DFT results

Hg2SiSe4 [I-42m] by MACE-MPA-0 (machine-learned potential) → ΔEf -0.31 eV atom⁻¹
inverse spinel magnesium indium sulfide [Imma] by BEEF-vdW → ΔEf -0.85 eV atom⁻¹
CdZn3SeTe3 [R3m] by r²SCAN → ΔEf -0.62 eV atom⁻¹
GeNbO4 [Cc] by r²SCAN → ΔEf -2.32 eV atom⁻¹